Computed values

Cs2Mg2BiP (space group P4mm) | r2SCAN+rVV10 shifted to the HSE06 gap | refractive index at long wavelengths 2.70 | electronic permittivity 7.29 | refractive index at 589 nm 3.10 | birefringence at long wavelengths 0.070 | birefringence at 589 nm 0.064 | onset of direct absorption at 1 per μm 1.65 eV
Na6ZnO4 (space group P63mc) | r2SCAN shifted to the HSE06 gap | refractive index at long wavelengths 1.69 | electronic permittivity 2.85 | refractive index at 589 nm 1.75 | birefringence at long wavelengths 0.023 | birefringence at 589 nm 0.028 | Abbe number 14
BiMn2O6 (space group P-31m, no. 162) | r2SCAN+U shifted to the HSE06 gap | refractive index at long wavelengths 2.96 | electronic permittivity 8.79 | refractive index at 589 nm 2.99 | birefringence at long wavelengths 0.161 | birefringence at 589 nm 0.098 | onset of direct absorption at 1 per μm 1.53 eV
Ra2PmSbO6 (space group Fm-3m, no. 225) | r2SCAN shifted to the HSE06 gap (remark: 4f levels left out) | refractive index at long wavelengths 1.96 | electronic permittivity 3.85 | refractive index at 589 nm 1.99 | Abbe number 44 | onset of direct absorption at 1 per μm 5.78 eV | calculated onset above band gap 0.44 eV